Calculated properties

With r²SCAN, we obtain for Mo2Si [Fddd] a pressure coefficient dν/dP of the highest optical mode at Γ of 3.28 cm⁻¹ per GPa, a mode Grüneisen parameter of the highest-frequency zone-center phonon of 1.69, a pressure coefficient of the highest-frequency Raman mode of 3.28 cm⁻¹ per GPa, a minimum Grüneisen parameter of zone-center modes above 50 cm⁻¹ of 0.97, a bulk modulus under hydrostatic pressure of 260 GPa and a highest Γ-point phonon frequency without LO–TO splitting of 506 cm⁻¹.